First-principles data

ZnInGa, slab cut parallel to the (001) plane, thickness ≈ 12 Å, indices referred to the ordered cell, Pb substituted for the outermost Ga by HSE03 => work function φ 3.88 eV
HfZrS2Te2 (C2/m), sheet, 3 layers by MS-PBEl => work function φ 4.95 eV
MnNi (1 0 0) surface (No. 11) by r2SCAN => work function φ 4.05 eV
NaCu₄Cd₂Ga₅ (3 0 1) surface (No. 127) by r2SCAN => work function φ 4.13 eV
Sc2MgHg (Fm-3m), (110) surface by r2SCAN => work function φ 3.92 eV
DyFe₂SiC (0 0 1) surface (No. 63), top layer Fe, then C by r2SCAN => work function φ 4.48 eV
NbC₈ (10-12) surface (No. 191) by PBEsol => work function φ 4.48 eV
Hf3VS4Se4 (Pm), sheet, 2 layers by LDA => work function φ 5.88 eV
Y2Hf2N3 (C2/m), (001) surface, 5.5 Å film by LDA => work function φ 3.19 eV
WReSeS₃, two-dimensional structure, uniaxial strain of +2% parallel to the shortest primitive vector by LDA (remark: doubtful) => work function φ 4.24 eV
BaAg2VSe3S (P1), (100) surface, ending in Ba over S by r2SCAN+rVV10 => work function φ 1.81 eV
Ir2CoAl, (11-20) film, about 8 Å thick, with Cu for the outermost Al by PBEsol => work function φ 4.89 eV
YbCoGe₂ (1 1 0) surface (No. 63), NM calculation by r2SCAN => work function φ 3.43 eV
WMoC (P21/c), (100) surface by r2SCAN => work function φ 3.88 eV
Cr₆Rh₅Pt (0 0 1) surface (No. 71), thickness t = 11.2 Å by LDA (remark: doubtful) => work function φ 4.75 eV
Y4Sc3 (I4/mmm), (101) surface, 13.6 Å film by r2SCAN => work function φ 3.13 eV
Cu₂GeTe₃ (0 1 0) surface (No. 44) by r2SCAN+rVV10 => work function φ 4.67 eV
Mg₁₃Al₁₄ (2 1 1) surface (No. 229), top layer MgAl (out of MgAl₃), then Al, Mg₂Al₂, 2 Al (out of MgAl₃) and 2 Mg by r2SCAN => work function φ 3.82 eV
ScGe₂Sb₃Te₈ (No. 8), two-dimensional structure, 2 ML by SG4 (remark: doubtful) => work function φ 4.38 eV
Cu₂CdSnSe₂S₂ (0 1 0) surface (No. 42), top layer CdSnSe₂, then S by r2SCAN => work function φ 5.27 eV
VCrAl (10-13) surface (No. 164) by r2SCAN => work function φ 3.89 eV
Mg3Pd2In (P4/mmm), (110) surface, 8.7 Å film by PBEsol => work function φ 4.05 eV
YHfGe (0 0 1) surface (No. 129) by r2SCAN => work function φ 2.81 eV
ordered Ta₀.₃₇₅Nb₀.₆₂₅ (1 1 0) surface (No. 123), thickness t = 9.3 Å by r2SCAN => work function φ 4.67 eV